{"compound": "AlPtSr2", "space_group": "R3m", "system": "under uniaxial strain of +1% in the [11-20] direction", "method": "BEEF-vdW", "volume [Å³ per atom]": 34.5}